DFT results

According to r2SCAN+rVV10, ScZr$_2$Te$_4$ in C2/m, monoclinic has an absorption of a small sphere in water (400 to 700 nm) of 12 μm²/μm³ and an absorption of a small sphere in water (700 to 1350 nm) of 8.3 μm²/μm³.

At the r2SCAN+rVV10 level, Tl$_3$Mn$_2$PuSe$_6$ in C2/m, monoclinic shows a states at Fermi level with spin-orbit coupling of 0.31 per eV per atom.

According to r2SCAN+rVV10, NiAs(10-11) (P6$_3$/mmc)/InS(100) (Pnnm) has a shortest distance across of 2.18 Å.

According to DFT (r2SCAN), monoclinic soda ash has a nearest neighbours (C–O) of 1.29 Å and a nearest neighbours (Na–O) of 2.28 Å.

At the DFT (r2SCAN) level, amorphous Fe-B (14 at.% B, balance Fe) (remark: a learned potential made the glass) shows a harmonic heat capacity (100 K) of 0.237 J/(g K), a harmonic heat capacity (150 K) of 0.333 J/(g K), a harmonic heat capacity (200 K) of 0.388 J/(g K), a harmonic heat capacity (250 K) of 0.421 J/(g K), a harmonic heat capacity (300 K) of 0.443 J/(g K) and a harmonic heat capacity (400 K) of 0.467 J/(g K).

At the r2SCAN+rVV10 level, GaPo in P-6m2, hexagonal shows a volume of 32.6 Å³/atom.

At the hybrid DFT (HSE06) level, half-Heusler YPdSb(100) surface (outermost layer Pd, subsurface YSb, from the bulk band edges) shows a surface ionization energy of 3.75 eV.

According to r2SCAN+rVV10, Mn$_2$TaSe$_6$ in C2/m, monoclinic has a site moments (Mn) of 3.47 μB and a site moments (Ta) of 0.19 μB.

At the DFT (r2SCAN) level, Chevrel phase HoMo$_6$Se$_8$ shows a resistivity times mean free path along worst axis of 105 ×10⁻¹⁶ Ω m².

According to r2SCAN+rVV10, Cs$_2$AgNpI$_6$ in P-3m1, trigonal has an effective density of valence states at 300 K of 9.7e+20 per cm³, a distance to the next valence band of its spin of 0.04 eV and a distance to the valence top of the other spin of 0.69 eV.

At the DFT (r2SCAN) level, D019 Mg$_{0.75}$Cd$_{0.25}$ shows an absorption of a small sphere in water (400 to 700 nm) of 5.5 μm²/μm³ and an absorption of a small sphere in water (700 to 1350 nm) of 1.5 μm²/μm³.

At the r2SCAN+U level, copper(II) chromite in I4$_1$/amd, tetragonal shows a mean on site force constant (Cu) of 108 N/m, a mean on site force constant (Cr) of 373 N/m and a mean on site force constant (O) of 228 N/m.

At the hybrid DFT (HSE06) level, montebrasite (LiAl(PO$_4$)(OH)) shows a calculated band gap of 7.94 eV.

At the DD-RSH-CAM level, SrZnGeS$_4$ in I-4, tetragonal shows a calculated band gap of 4.04 eV. Experimentally, SrZnGeS4 (orthorhombic, Fdd2) has a band gap of 3.63 eV.

At the r2SCAN+rVV10 level, Ta$_2$Te$_3$ in P2$_1$/m, monoclinic shows an elastic constant (C46) of -21.6 GPa.

According to DFT (r2SCAN), NiInSn in F-43m, cubic has a plasma frequency of 7.03 eV, a rms Fermi velocity of 10.5 ×10⁵ m/s and a resistivity times mean free path of 10.6 ×10⁻¹⁶ Ω m².

At the DFT (r2SCAN) level, IrCu2 in P-62m shows a density of states within about 0.2 eV of the Fermi level of 0.570 states/eV per atom.

According to DFT (r2SCAN), Sc$_3$RhInAl$_2$Ge$_2$ in Amm2, orthorhombic has an interband ε2 (3 eV) of 17 and an interband ε2 (5 eV) of 9.7.

At the HSE06 + SOC level, holes in CaSeO4 in Cmce shows a Seebeck coefficient at 900 K (doping 1e+18 per cm³) of 834 μV/K, a Seebeck coefficient at 900 K (doping 1e+19 per cm³) of 636 μV/K, a Seebeck coefficient at 900 K (doping 1e+20 per cm³) of 438 μV/K and a Seebeck coefficient at 900 K (doping 1e+21 per cm³) of 242 μV/K.

At the r2SCAN+U level, AcMn3Cr4O12 in Im-3 shows a net magnetic moment of 0.00 μB/atom.

According to r2SCAN+rVV10, K$_{10}$O$_3$I$_4$ in I4/mmm, tetragonal has a hole mass (in the ab plane) of 1.4 m_e.

According to DFT (r2SCAN), LiGd$_4$CuO$_8$ in Cmmm, orthorhombic has a mean electron effective mass of 1.50 m_e.

According to DFT (PBEsol), SbAsN$_6$ in R3, rhombohedral (+0.5% uniaxial deformation along [11-20]) (remark: doubtful) has a mean electronic relative permittivity of 10.63 and a long-wavelength refractive index (mean over directions) of 3.260.

At the r2SCAN+U+rVV10 level, CsErVBr$_6$ in P312, trigonal shows a hole mass (in the ab plane) of 25 m_e.

At the r2SCAN+U level, the (001) surface of CaCr2(PO4)2 in P-1 (ending in half a plane of Cr over O and O, from the bulk band edges) shows a surface ionization energy of 5.12 eV.

According to r2SCAN+rVV10, PtRu$_2$(NH$_3$)$_{10}$Cl$_{10}$ in C2/m, monoclinic has a magnetisation of 0.041 T.

According to DFT (r2SCAN), RhPS in P2$_1$3, cubic (evaluated at temperature T = 600 K) has a median free path (heat carriers) of 87 nm, a median speed (heat carriers) of 3.9 km/s and a median lifetime (heat carriers) of 17 ps.

According to r2SCAN + SOC, electrons in BaTiV2O8 in P-3m1 has a highest power factor over relaxation time (300 K) of 11 ×10¹⁰ W/(m K² s), a highest power factor over relaxation time (600 K) of 25 ×10¹⁰ W/(m K² s) and a highest power factor over relaxation time (900 K) of 35 ×10¹⁰ W/(m K² s).

At the DFT (r2SCAN) level, Mg$_3$SiO$_4$F$_2$ in Pnma, orthorhombic shows a highest phonon frequency of 1057 cm-1, a highest longitudinal phonon frequency at gamma of 1057 cm-1, a mean phonon frequency of 426 cm-1, a Debye temperature of the mean phonon frequency of 818 K, a widest phonon gap of 184 cm-1 and a zero point energy of 79.3 meV/atom.

According to r2SCAN+rVV10, SrHg(100) (Pm-3m)/As$_2$Te$_3$(100) (C2/m) has a shortest distance across of 3.00 Å.

At the DFT (r2SCAN) level, Mg$_2$Zr$_2$NiPtZn$_2$ in P-4m2, tetragonal (remark: metallic, and in good metals electrons carry most of the heat) shows a bulk over shear modulus of 2.44, a longitudinal sound speed of 4.87 km/s, a transverse sound speed of 2.51 km/s, a mean sound speed of 2.81 km/s, a Debye temperature of 328 K and a minimum lattice thermal conductivity of 0.84 W/(m K).

At the r2SCAN+rVV10 with HSE06 band edges level, a ScPdSb(110) (F-43m)/GaAs(110) (F-43m) junction shows a valence offset (film less substrate) of 0.729 eV and a conduction offset (film less substrate) of -0.177 eV.